According to DFT-HSE06, TiPO4 [Pnma] has a size of the largest magnetic moment inside any titanium atomic sphere of 0.70 Bohr magnetons.

At the DFT-HSE06 level, LaGaOSe2 [Pca21] shows a calculated Eg of 2.50 eV.

At the B3LYP level, Sc3AlN4 [C2/m] (-0.75% biaxial strain in the (001) plane) shows a calculated Eg of 1.77 eV.

At the DFT-r2SCAN level, the (11-1) face of Cu2B2SeS3 [C2] (S termination above B, from the bulk band edges) shows an E_vac − E_CBM of 3.38 eV.